| crystal | symmetry | theory | conventional cell volume (60 atoms) [Å³] |
|---|---|---|---|
| Ti₂WO₇ | C2/m, No. 12 | r2SCAN | 759.6 |